| formula | space group | functional | result |
|---|---|---|---|
| trigonal Cl₆LiRbSb | P312, No. 149 | r²SCAN+rVV10 | frequency of the uppermost Cl NQR line 17.0 MHz |
| monoclinic Ba₃Pb₃SnZn₂ | Cm, No. 8 | PET-OMAD-S (machine-learned potential) | mean atomic volume 31.4 Å³/atom |
| CaBr2·6H2O | P321 | r²SCAN+rVV10 | C11 46.4 GPa; C12 28.0 GPa; C13 12.9 GPa; C33 38.4 GPa; C44 12.4 GPa; C14 0.4 GPa |
| monoclinic F₅O₅Te₂Ti₂ | P2₁/m, No. 11 | r²SCAN+U+rVV10 | saturation magnetic polarisation J_s 0.060 T |